Calculations on Ti6In2P [P-62m] with GGA-PBEsol yield a conventional cell volume of 154.4 Å³ and a number of formula units Z of 1.
Calculations on monoclinic WHfSi₂ [P2₁/m] with r²SCAN yield a volume of the conventional unit cell (Z = 2) of 124.0 Å³ and a volume per atom of 15.50 Å³.
Calculations on orthorhombic TiSn₃O₈ [Immm] with HSE yield a unit cell volume (Z = 2) of 278.4 Å³.
Calculations on triclinic Cd₂Sn₂HgTe₅ [P1̄] with r²SCAN yield a unit cell volume (Z = 1) of 296.2 Å³.
Calculations on tetragonal YFe₂Al₂ [I4/mmm] with vdW-DF-cx yield a unit cell volume (Z = 2) of 159.5 Å³.
Calculations on cubic Ni₂AuBi [Fm3̄m] with revPBE yield a volume of the conventional unit cell (Z = 4) of 258.5 Å³ and a volume per atom of 16.15 Å³.
With PET-MAD-S 1.6 (machine-learned potential), we obtain for TiSiC2 [P-4m2] a unit cell volume (Z = 1) of 46.72 Å³.
Calculations on rhombohedral ordered Cd₀.₇₅Mg₀.₂₅S₀.₅Se₀.₅ [R3m] with MS-PBEl yield a unit cell volume (hexagonal axes) of 648.7 Å³, a number of atoms in the cell of 24 and a volume per atom of 27.03 Å³.
Calculations on orthorhombic Na₂MgPo₂ [Ibam] with r²SCAN+rVV10 yield a unit-cell volume of 652.2 Å³, a number of formula units Z of 4 and a volume per atom of 32.61 Å³.
Calculations on hexagonal MgO [P6₃/mmc] with GGA-PBEsol yield a unit-cell volume (4 atoms) of 71.65 Å³.
Calculations on BaZnO2 [P4/nmm] with r²SCAN0 yield a unit-cell volume of 119.5 Å³ and a number of atoms in the cell of 8.
Calculations on tetragonal Co₂PtTiSi₂ [P4̄m2] with LDA yield a unit cell volume (6 atoms) of 82.71 Å³.
With r²SCAN+SOC, we obtain for NaLi2AgI4 [I-42m] a cell volume V of 580.0 Å³ and a number of formula units Z of 2.
With AM05, we obtain for zinc-blende GaBi [F-43m] a unit cell volume of 260.5 Å³, a number of atoms in the cell of 8 and a volume per atom of 32.56 Å³.
Calculations on orthorhombic Ta₃O₂ [Aem2] with r²SCAN yield a volume of the conventional unit cell of 568.4 Å³ and a number of atoms in the cell of 40.
With SOGGA11, we obtain for CoCrH6 [R-3] a unit cell volume (hexagonal axes, 24 atoms) of 144.9 Å³ and a volume per atom of 6.038 Å³.
Calculations on CaIn2SnN4 [I-42m] with r²SCAN yield a volume of the unit cell (Z = 2) of 256.5 Å³.
Calculations on hcp Zn with vdW-DF-C09 yield a cell volume V (2 atoms) of 26.70 Å³ and a volume per atom of 13.35 Å³.
Calculations on triclinic Sc₁₇Mo₃TcO₃₆ [P1] with r²SCAN yield a cell volume V of 643.0 Å³, a number of atoms in the cell of 57 and a volume per atom of 11.28 Å³.
Calculations on cubic PbHF [F4̄3m] with GGA-PBEsol (remark: doubtful) yield a conventional cell volume (Z = 4) of 194.8 Å³.
Calculations on monoclinic Cs₃Mn₄P₁₂O₃₆ [Cm] with r²SCAN+U yield a unit cell volume (Z = 2) of 1626 Å³.
Calculations on Os2ReO6 [P21/c] with r²SCAN yield a unit cell volume of 195.3 Å³ and a number of formula units Z of 2.
Calculations on trigonal RuCo₂NiAl₂ [P3m1] with LDA (remark: doubtful) yield a unit cell volume (Z = 1) of 68.09 Å³.
With BLYP, we obtain for monoclinic Ga₄SnS₇ [Pc] a unit-cell volume (24 atoms) of 631.4 Å³.